According to r²SCAN+rVV10, with faces that a learned potential relaxed and DFT didn't, Ca2Sb (space group I4/mmm) (face: (0 0 1)) has an E$_{f}$ (5 nm NP, from slabs relaxed by MLIP, not DFT) of -0.896 eV/atom.
At the r²SCAN, with faces that a learned potential relaxed and DFT didn't level, NiMg$_{2}$Nd (space group Cmcm, No. 63) shows an E$_{f}$ (5 nm NP, from slabs relaxed by MLIP, not DFT) of -0.010 eV/atom.
At the r²SCAN+rVV10, with faces that a learned potential relaxed and DFT didn't level, LaSbTe (space group I4/mmm) (face: (0 0 1)) shows an E$_{f}$ (5 nm NP, from slabs relaxed by MLIP, not DFT) of -1.307 eV/atom.